Simulation summary

Electrons in MgAu2F8 (space group P21/c) was studied in HSE06 with spin–orbit coupling, where its thermoelectric power (TEP) at 300 K with doping of 1e+18 per cubic centimetre equals -710 μV/K, its thermoelectric power (TEP) at 300 K with doping of 1e+19 per cubic centimetre equals -512 μV/K, its thermoelectric power (TEP) at 300 K with doping of 1e+20 per cubic centimetre equals -314 μV/K and its thermoelectric power (TEP) at 300 K with doping of 1e+21 per cubic centimetre equals -122 μV/K.
Within r2SCAN with spin–orbit coupling, n-type carriers in tetragonal Cu₄Sn₂Sr (space group I4/mcm) (remark: The undoped crystal's own electrons and holes change the coefficient by 10 μV/K or more up to 10²¹ per cm³ at 300 K, up to 10²¹ at 600 K and up to 10²¹ at 900 K, and the second set's often at heavier doping and lower temperature too. Those values, of which some even have their sign reversed, hang on the overlap, and on giving electrons and holes the same relaxation time. r2SCAN can close a real gap) is found to have a thermoelectric power (TEP) at 300 K with doping of 1e+18 per cubic centimetre of -1 μV/K, a thermoelectric power (TEP) at 300 K with doping of 1e+19 per cubic centimetre of -1 μV/K, a thermoelectric power (TEP) at 300 K with doping of 1e+20 per cubic centimetre of -1 μV/K and a thermoelectric power (TEP) at 300 K with doping of 1e+21 per cubic centimetre of 2 μV/K.
Within r2SCAN with spin–orbit coupling, n-type carriers in hexagonal CaGeZn (space group P6̄m2) (remark: The undoped crystal's own electrons and holes change the coefficient by 10 μV/K or more up to 10²¹ per cm³ at 300 K, up to 10²¹ at 600 K and up to 10²¹ at 900 K, and the second set's often at heavier doping and lower temperature too. Those values, of which some even have their sign reversed, hang on the overlap, and on giving electrons and holes the same relaxation time. r2SCAN can close a real gap. HSE06 gives these bands no gap) is found to have a thermoelectric power (TEP) at 300 K with doping of 1e+18 per cubic centimetre of -10 μV/K, a thermoelectric power (TEP) at 300 K with doping of 1e+19 per cubic centimetre of -10 μV/K and a thermoelectric power (TEP) at 300 K with doping of 1e+20 per cubic centimetre of -10 μV/K.
N-type carriers in 1T-S₂Ti was studied in r2SCAN with spin–orbit coupling (remark: The undoped crystal's own electrons and holes change the coefficient by 10 μV/K or more up to 10¹⁹ per cm³ at 300 K, up to 10²⁰ at 600 K and up to 10²¹ at 900 K, and the second set's often at heavier doping and lower temperature too. Those values, of which some even have their sign reversed, hang on the gap, and on giving electrons and holes the same relaxation time. r2SCAN usually makes a gap too narrow. HSE06 gives these bands a gap of 0.57 eV), where its thermoelectric power (TEP) at 300 K with doping of 1e+18 per cubic centimetre equals 46 μV/K, its thermoelectric power (TEP) at 300 K with doping of 1e+19 per cubic centimetre equals -244 μV/K, its thermoelectric power (TEP) at 300 K with doping of 1e+20 per cubic centimetre equals -194 μV/K and its thermoelectric power (TEP) at 300 K with doping of 1e+21 per cubic centimetre equals -69 μV/K.